Within r²SCAN, SrAu2ZnAl (space group I-4m2, no. 119) is found to have a mean Bader charge (Sr) of 1.45 e, a mean Bader charge (Au) of -1.65 e, a mean Bader charge (Zn) of 0.31 e and a mean Bader charge (Al) of 1.55 e.